Computed values

crystal  symmetry  functional  result
InAl2PAs2  Cm, No. 8  PBE+D3  volume of the unit cell (12 atoms) 287.6 Å³; volume per atom 23.97 Å³
InGa3As4  Pmm2  GFN1-xTB (tight binding)  cell volume V 194.4 Å³; number of formula units Z 1
Ti2Nb2Ga  I4/mmm  r2SCAN  cell volume (Z = 2) 171.0 Å³
NbVCl6  Fm-3m, No. 225  MS0  volume of the unit cell (32 atoms) 926.1 Å³
KNaV2N4  Pmma, No. 51  r2SCAN+rVV10  cell volume V 216.2 Å³; number of formula units Z 2; volume per atom 13.51 Å³
SrCa4O5  C2/m, No. 12  r2SCANh  cell volume V 288.0 Å³; number of formula units Z 2
Ga3Al2N4Sb  R3m  HSE06  cell volume V (hexagonal axes, 30 atoms) 416.9 Å³
TiV2O6  Pbcn, No. 60  r2SCAN+U  unit-cell volume (Z = 4) 358.2 Å³